Task: estimate the r²SCAN result for Rb2Ag4S3 (space group C2/m).
Answer: hole mass (along b) 0.18 m_e, hole mass (along c) 1.3 m_e and hole mass (normal to the bc plane) 9.6 m_e

Task: estimate the r2SCAN+DMFT at 600 K with no U on the anions, paramagnetic, at long wavelengths result for CsTmCoS3 (space group Cmcm).
Answer: long-wave refractive index by DMFT 2.30

Q: What does Boltzmann equation in r2SCAN give for Cs2NaP3O9 (space group R3) (temperature: 300)?
A: The mean width of the phonons, as a share of their frequency, at 300 K by the Boltzmann equation in r2SCAN is 12.20 %.

Task: estimate the r²SCAN result for BeZn2S3 (space group R3m).
Answer: energy of formation -1.02 eV/atom

Task: estimate the r²SCAN result for Y5Co2Ag2 (space group P-1).
Answer: net moment 0.00 μB/atom

Q: What does perturbation theory (r2SCAN+U) give for double perovskite lanthanum magnesium titanate?
A: The electronic permittivity, as AMSET was given it is 4.8.

Task: estimate the HSE result for Sc2Ru2Al (space group Immm).
Answer: volume 17.5 Å³/atom

Task: estimate the r²SCAN result for YCoC (space group P42/mmc) (for T = 300 K).
Answer: frequency below which heat is carried (50%) 149 cm-1 and frequency below which heat is carried (90%) 288 cm-1